Task: estimate the r²SCAN+U+rVV10 result for monoclinic Br8CrK3Na3 [C2/m, #12].
Answer: field gradient Vzz (Cr) -7.47 ×10²¹ V/m², field gradient's asymmetry (Cr) 0.04, quadrupole coupling size (Cr) 27.1 MHz and highest NQR line (Cr) 13.5 MHz

Q: What does r²SCAN+rVV10 give for monoclinic Hg3S2Tl4 [C2/m, #12]?
A: The field gradient Vzz (S) is -3.15 ×10²¹ V/m², the field gradient's asymmetry (S) is 0.22, the quadrupole coupling size (S) is 5.28 MHz and the highest NQR line (S) is 2.66 MHz.

Task: estimate the DFT-r2SCAN result for MgCd4O5 [I-4].
Answer: field gradient Vzz (Mg) 0.055 ×10²¹ V/m², field gradient's asymmetry (Mg) 0.00, quadrupole coupling size (Mg) 0.263 MHz, highest NQR line (Mg) 0.079 MHz, field gradient Vzz (Cd) 2.58 ×10²¹ V/m² and field gradient's asymmetry (Cd) 0.68

Q: What does DFT-r2SCAN give for monoclinic CCo2Ge2LaY [Cm, #8]?
A: The field gradient Vzz (C) is -2.82 ×10²¹ V/m² and the field gradient's asymmetry (C) is 0.29.

Task: estimate the DFT-r2SCAN result for monoclinic Li2S4ScY [P2/m, #10].
Answer: field gradient Vzz (Y) 1.37 ×10²¹ V/m², field gradient's asymmetry (Y) 0.69, field gradient Vzz (Sc) 0.44 ×10²¹ V/m², field gradient's asymmetry (Sc) 0.69, quadrupole coupling size (Sc) 2.36 MHz and highest NQR line (Sc) 0.480 MHz

Task: estimate the DFT-r2SCAN result for orthorhombic Ga2Sn2Zr5 [Cmce, #64].
Answer: field gradient Vzz (Ga) 3.02 ×10²¹ V/m², field gradient's asymmetry (Ga) 0.21, quadrupole coupling size (Ga) 12.5 MHz, highest NQR line (Ga) 6.29 MHz, field gradient Vzz (Sn) 13.6 ×10²¹ V/m² and field gradient's asymmetry (Sn) 0.23

Task: estimate the r²SCAN+rVV10 result for monoclinic KNaPo5 [Cm, #8].
Answer: field gradient Vzz (K) 0.59 ×10²¹ V/m², field gradient's asymmetry (K) 0.91, quadrupole coupling size (K) 0.865 MHz, highest NQR line (K) 0.489 MHz, field gradient Vzz (Na) 0.30 ×10²¹ V/m² and field gradient's asymmetry (Na) 0.62

Task: estimate the DFT-r2SCAN result for MgGa2Al2 [C2/c].
Answer: field gradient Vzz (Mg) 0.39 ×10²¹ V/m², field gradient's asymmetry (Mg) 0.34, quadrupole coupling size (Mg) 1.85 MHz, highest NQR line (Mg) 0.544 MHz, field gradient Vzz (Al) -0.60 ×10²¹ V/m² and field gradient's asymmetry (Al) 0.45

Task: estimate the DFT-r2SCAN result for tetragonal TaZr [P4/nmm, #129].
Answer: field gradient Vzz (Zr) -3.58 ×10²¹ V/m², field gradient's asymmetry (Zr) 0.00, quadrupole coupling size (Zr) 15.2 MHz, highest NQR line (Zr) 4.57 MHz, field gradient Vzz (Ta) 15.8 ×10²¹ V/m² and field gradient's asymmetry (Ta) 0.00

Task: estimate the DFT-r2SCAN result for rhombohedral AlMn3Y2 [R-3m, #166].
Answer: field gradient Vzz (Y) -4.10 ×10²¹ V/m², field gradient's asymmetry (Y) 0.57, field gradient Vzz (Mn) -2.02 ×10²¹ V/m², field gradient's asymmetry (Mn) 0.71, quadrupole coupling size (Mn) 16.1 MHz and highest NQR line (Mn) 4.47 MHz

Task: estimate the r²SCAN+rVV10 result for monoclinic CaCl6Cu2K2 [C2/m, #12].
Answer: field gradient Vzz (K) -0.72 ×10²¹ V/m², field gradient's asymmetry (K) 0.39, quadrupole coupling size (K) 1.05 MHz, highest NQR line (K) 0.536 MHz, field gradient Vzz (Ca) -1.02 ×10²¹ V/m² and field gradient's asymmetry (Ca) 0.56

Q: What does DFT-r2SCAN give for Sr2Eu(AsO4)2 [R-3m]?
A: The field gradient Vzz (Sr) is -7.91 ×10²¹ V/m², the field gradient's asymmetry (Sr) is 0.00, the quadrupole coupling size (Sr) is 58.3 MHz, the highest NQR line (Sr) is 9.72 MHz, the field gradient Vzz (Eu) is -25.1 ×10²¹ V/m² and the field gradient's asymmetry (Eu) is 0.00.